Calculated properties

At the rVV10 level, TiNb<sub>2</sub>MoN<sub>4</sub> (#25) shows a volume of 11 Å³ per atom.
At the r2SCAN+rVV10 with HSE06 band edges level, Br<sub>Se</sub> in TlSbP<sub>2</sub>Se<sub>6</sub> (#4) (Wyck. 2a, frac. coords. 0.34 0.41 0.99, most defect-favoring growth limit) shows a formation energy with Fermi level in mid gap of 0.95 eV.
According to r²SCAN, CaScZnGaAs<sub>2</sub>O<sub>2</sub> (#160) has a calculated band gap of 0.7 eV.
At the r2SCAN+rVV10 with HSE06 band edges level, P-3m1 HfSe2(0001) on P-3m1 ZrSe2(0001) shows a valence offset (film less substrate) of -0.0185 eV and a conduction offset (film less substrate) of 0.135 eV.
At the r²SCAN level, Zr4ON3 (Cmmm) shows a highest phonon frequency of 614 cm-1, a mean phonon frequency of 314 cm-1, a Debye temperature of the mean phonon frequency of 602 K, a widest phonon gap of 65 cm-1, a zero point energy of 58.4 meV/atom and an isochoric specific heat at 298 K of 0.382 J/(g K).
According to HSE, SrRhGeH (#129) has a calculated band gap of 0.0 eV.
According to HSE, Li<sub>9</sub>MnF<sub>10</sub> (#65) has a volume of 9 Å³ per atom.
According to r²SCAN, FeRh<sub>2</sub>Pt<sub>8</sub> (#12) has a resistivity times mean free path along worst axis of 12.7 ×10⁻¹⁶ Ω m² and a spin polarisation of current of 11 %.